{"compound": "K3SbTe3", "space_group": "P213, #198", "method": "HSEsol", "unit cell volume (28 atoms) [Å³]": 1101, "volume per atom [Å³]": 39.31}
{"compound": "InBiS2", "space_group": "R-3m", "method": "MACE-MPA-0 (machine-learned potential)", "unit cell volume (hexagonal axes) [Å³]": 312.5, "number of formula units Z": 3}
{"compound": "AlAuLa", "space_group": "Imm2, #44", "method": "r2SCAN", "unit cell volume (12 atoms) [Å³]": 284.2}
{"compound": "Al3FeSc4", "space_group": "P4/mmm, #123", "method": "r2SCAN", "unit cell volume (8 atoms) [Å³]": 145.5}
{"compound": "Hf7Ir", "space_group": "I4/mmm", "method": "HSE06", "unit cell volume (16 atoms) [Å³]": 333.6}
{"compound": "C2TaZr", "space_group": "P4/mmm, #123", "method": "r2SCAN", "unit cell volume (4 atoms) [Å³]": 47.89}
{"compound": "Ca5In2Te6", "space_group": "R-3m, #166", "method": "r2SCAN", "unit cell volume (hexagonal axes, Z = 3) [Å³]": 1269}
{"compound": "TlSrF5", "space_group": "C2/c", "method": "r2SCAN", "unit cell volume (Z = 4) [Å³]": 375.5}